DFT results

According to HSE06 + SOC, holes in the valence band of cubic ZrP₂O₇ (Pa3̄) (remark: The holes are so heavy that they may hop rather than move in bands, which the calculation assumes) has a S (600 K, doping 1e+18 cm⁻³) of 817 uV/K, a S (600 K, doping 1e+19 cm⁻³) of 619 uV/K, a S (600 K, doping 1e+20 cm⁻³) of 420 uV/K and a S (600 K, doping 1e+21 cm⁻³) of 220 uV/K. According to r2SCAN + SOC, electrons as charge carriers in Al₂Si₂O₇ (C2/m) has a S (600 K, doping 1e+18 cm⁻³) of -474 uV/K, a S (600 K, doping 1e+19 cm⁻³) of -279 uV/K and a S (600 K, doping 1e+20 cm⁻³) of -110 uV/K. According to r2SCAN + SOC, electrons in SnH5C2PO3 (Cc) has a S (600 K, doping 1e+18 cm⁻³) of -632 uV/K, a S (600 K, doping 1e+19 cm⁻³) of -434 uV/K, a S (600 K, doping 1e+20 cm⁻³) of -236 uV/K and a S (600 K, doping 1e+21 cm⁻³) of -57 uV/K. At the r2SCAN + SOC level, holes in the valence band of LiNbO3-type ZnSnO₃ (R3c) shows a S (600 K, doping 1e+18 cm⁻³) of 827 uV/K, a S (600 K, doping 1e+19 cm⁻³) of 629 uV/K, a S (600 K, doping 1e+20 cm⁻³) of 431 uV/K and a S (600 K, doping 1e+21 cm⁻³) of 236 uV/K. According to r2SCAN + SOC, holes in the valence band of ordered In₀.₁₂₅Al₀.₈₇₅N (Cm) has a S (600 K, doping 1e+18 cm⁻³) of 794 uV/K, a S (600 K, doping 1e+19 cm⁻³) of 596 uV/K, a S (600 K, doping 1e+20 cm⁻³) of 400 uV/K and a S (600 K, doping 1e+21 cm⁻³) of 214 uV/K. According to r2SCAN + SOC, electrons as charge carriers in NaIO₂F₂ (Cmcm) has a S (600 K, doping 1e+18 cm⁻³) of -762 uV/K, a S (600 K, doping 1e+19 cm⁻³) of -564 uV/K, a S (600 K, doping 1e+20 cm⁻³) of -365 uV/K and a S (600 K, doping 1e+21 cm⁻³) of -169 uV/K. At the HSE06 + SOC level, electrons as charge carriers in BaAu₂ (P6/mmm) shows a S (600 K, doping 1e+18 cm⁻³) of -12 uV/K, a S (600 K, doping 1e+19 cm⁻³) of -12 uV/K, a S (600 K, doping 1e+20 cm⁻³) of -12 uV/K and a S (600 K, doping 1e+21 cm⁻³) of -11 uV/K. According to r2SCAN + SOC, electrons as charge carriers in ordered Ga₀.₂₅Al₁.₇₅O₃ (R3̄) has a S (600 K, doping 1e+18 cm⁻³) of -473 uV/K, a S (600 K, doping 1e+19 cm⁻³) of -278 uV/K and a S (600 K, doping 1e+20 cm⁻³) of -110 uV/K. According to HSE06 + SOC, electrons as charge carriers in GeRuSe (Pmn2₁) has a S (600 K, doping 1e+18 cm⁻³) of -606 uV/K, a S (600 K, doping 1e+19 cm⁻³) of -409 uV/K, a S (600 K, doping 1e+20 cm⁻³) of -224 uV/K and a S (600 K, doping 1e+21 cm⁻³) of -83 uV/K. According to HSE06 + SOC, holes in the valence band of Na₂LiAlF₆ (P2₁/c) (remark: The holes are so heavy that they may hop rather than move in bands, which the calculation assumes) has a S (600 K, doping 1e+18 cm⁻³) of 911 uV/K, a S (600 K, doping 1e+19 cm⁻³) of 713 uV/K, a S (600 K, doping 1e+20 cm⁻³) of 515 uV/K and a S (600 K, doping 1e+21 cm⁻³) of 316 uV/K. At the HSE06 + SOC level, holes in the valence band of CoAuS₂ (P6₃/mmc) shows a S (600 K, doping 1e+18 cm⁻³) of 541 uV/K, a S (600 K, doping 1e+19 cm⁻³) of 346 uV/K and a S (600 K, doping 1e+20 cm⁻³) of 170 uV/K. At the HSE06 + SOC level, holes in the valence band of Ag₂AuAlF₆ (C2/m) shows a S (600 K, doping 1e+18 cm⁻³) of 825 uV/K, a S (600 K, doping 1e+19 cm⁻³) of 626 uV/K, a S (600 K, doping 1e+20 cm⁻³) of 428 uV/K and a S (600 K, doping 1e+21 cm⁻³) of 228 uV/K. According to r2SCAN + SOC, holes in the valence band of HfGe₂O₆ (C2/c) has a S (600 K, doping 1e+18 cm⁻³) of 773 uV/K, a S (600 K, doping 1e+19 cm⁻³) of 575 uV/K, a S (600 K, doping 1e+20 cm⁻³) of 377 uV/K and a S (600 K, doping 1e+21 cm⁻³) of 186 uV/K. At the HSE06 + SOC level, holes in the valence band of AlPO₄ (P2₁) shows a S (600 K, doping 1e+18 cm⁻³) of 784 uV/K, a S (600 K, doping 1e+19 cm⁻³) of 585 uV/K, a S (600 K, doping 1e+20 cm⁻³) of 387 uV/K and a S (600 K, doping 1e+21 cm⁻³) of 194 uV/K. According to r2SCAN + SOC, electrons as charge carriers in Li₂ZnGeO₄ (Pmn2₁) has a S (600 K, doping 1e+18 cm⁻³) of -466 uV/K, a S (600 K, doping 1e+19 cm⁻³) of -271 uV/K and a S (600 K, doping 1e+20 cm⁻³) of -105 uV/K. At the r2SCAN + SOC level, electrons as charge carriers in chalcopyrite MgSiP₂ (I4̄2d) shows a S (600 K, doping 1e+18 cm⁻³) of -453 uV/K, a S (600 K, doping 1e+19 cm⁻³) of -260 uV/K and a S (600 K, doping 1e+20 cm⁻³) of -106 uV/K. According to r2SCAN + SOC, holes in the valence band of Pb₂Se₅ (P1) (remark: The undoped crystal's own electrons and holes change the coefficient by 10 μV/K or more up to 10¹⁸ per cm³ at 300 K, up to 10¹⁹ at 600 K and up to 10²⁰ at 900 K, and the second set's often at heavier doping and lower temperature too. Those values, of which some even have their sign reversed, hang on the gap, and on giving electrons and holes the same relaxation time. r2SCAN usually makes a gap too narrow. HSE06 gives these bands a gap of 0.59 eV) has a S (600 K, doping 1e+18 cm⁻³) of -128 uV/K, a S (600 K, doping 1e+19 cm⁻³) of 73 uV/K, a S (600 K, doping 1e+20 cm⁻³) of 205 uV/K and a S (600 K, doping 1e+21 cm⁻³) of 101 uV/K. At the HSE06 + SOC level, holes in pseudocubic Si3P4 (P-43m) shows a S (600 K, doping 1e+18 cm⁻³) of 726 uV/K, a S (600 K, doping 1e+19 cm⁻³) of 528 uV/K, a S (600 K, doping 1e+20 cm⁻³) of 332 uV/K and a S (600 K, doping 1e+21 cm⁻³) of 150 uV/K. At the HSE06 + SOC level, electrons as charge carriers in YScW₂N₆ (C2/c) shows a S (600 K, doping 1e+18 cm⁻³) of -668 uV/K, a S (600 K, doping 1e+19 cm⁻³) of -470 uV/K, a S (600 K, doping 1e+20 cm⁻³) of -275 uV/K and a S (600 K, doping 1e+21 cm⁻³) of -104 uV/K. According to r2SCAN + SOC, electrons in Ba2Sc2(B2O5)(BO3)2 (C2/c) has a S (600 K, doping 1e+18 cm⁻³) of -689 uV/K, a S (600 K, doping 1e+19 cm⁻³) of -491 uV/K, a S (600 K, doping 1e+20 cm⁻³) of -292 uV/K and a S (600 K, doping 1e+21 cm⁻³) of -85 uV/K. At the r2SCAN + SOC level, electrons as charge carriers in LaI₃ (Cmcm) shows a S (600 K, doping 1e+18 cm⁻³) of -625 uV/K, a S (600 K, doping 1e+19 cm⁻³) of -427 uV/K, a S (600 K, doping 1e+20 cm⁻³) of -233 uV/K and a S (600 K, doping 1e+21 cm⁻³) of -67 uV/K. According to HSE06 + SOC, electrons as charge carriers in KHgAs (P6₃/mmc) has a S (600 K, doping 1e+18 cm⁻³) of -123 uV/K, a S (600 K, doping 1e+19 cm⁻³) of -168 uV/K and a S (600 K, doping 1e+20 cm⁻³) of -82 uV/K. According to r2SCAN + SOC, electrons as charge carriers in SbO₂ (Pnna) has a S (600 K, doping 1e+18 cm⁻³) of -609 uV/K, a S (600 K, doping 1e+19 cm⁻³) of -411 uV/K, a S (600 K, doping 1e+20 cm⁻³) of -218 uV/K and a S (600 K, doping 1e+21 cm⁻³) of -65 uV/K. According to r2SCAN + SOC, holes in the valence band of ordered AgInSe₁.₅S₀.₅ (C2) (remark: The undoped crystal's own electrons and holes change the coefficient by 10 μV/K or more up to 10¹⁸ per cm³ at 600 K and up to 10¹⁹ at 900 K, and the second set's often at heavier doping and lower temperature too. Those values, of which some even have their sign reversed, hang on the gap, and on giving electrons and holes the same relaxation time. r2SCAN usually makes a gap too narrow. HSE06 gives these bands a gap of 1.15 eV) has a S (600 K, doping 1e+18 cm⁻³) of 594 uV/K, a S (600 K, doping 1e+19 cm⁻³) of 412 uV/K, a S (600 K, doping 1e+20 cm⁻³) of 237 uV/K and a S (600 K, doping 1e+21 cm⁻³) of 114 uV/K.